First-principles data

compound & space group & method & result \\
\hline
Ga2CrS4 & P-1 & r2SCAN+rVV10 & electron mass within layers 0.31 m_e; electron density of states mass 0.58 m_e; effective density of conduction states at 300 K 1.1e+19 per cm³; distance to the next conduction band of its spin 0.17 eV; hole mass 3.3 m_e; hole mass within layers 2.6 m_e \\
Ta$_3$Br$_7$ (tantalum bromide) & Cmce & r2SCAN+rVV10 & electron mass within layers 7.4 m_e; electron density of states mass 9.2 m_e; effective density of conduction states at 300 K 7e+20 per cm³; distance to the next conduction band 0.00 eV; hole mass 9.5 m_e; hole mass within layers 11 m_e \\